Simulation summary

Crystal  Space group  Functional  Result
Sn3S  Pmm2  r2SCAN+rVV10  volume of the unit cell (Z = 1) 106.0 Å³
D022 HfAl3  I4/mmm  PET-OMat-S (machine-learned potential)  unit cell volume (8 atoms) 138.7 Å³; volume per atom 17.33 Å³
tetragonal MgZr2Pt9  P4/mmm  HISS  unit-cell volume (Z = 1) 187.6 Å³; volume per atom 15.63 Å³
orthorhombic SnGeO4  Cmmm  DFT (PBE)  cell volume 133.2 Å³; number of formula units Z 2; volume per atom 11.10 Å³
tetragonal TiW8  I4/mmm  r2SCAN meta-GGA  volume of the unit cell (18 atoms) 285.5 Å³; volume per atom 15.86 Å³
cubic CuSc5Te8  F-43m  r2SCAN+rVV10  unit cell volume (Z = 4) 1694 Å³; volume per atom 30.25 Å³
tetragonal InAgHf2O6  I-42m  r2SCAN meta-GGA  unit-cell volume 251.2 Å³; number of formula units Z 2; volume per atom 12.56 Å³
monoclinic Au2Ag3  C2/m  EAM (force field)  unit cell volume (Z = 2) 167.7 Å³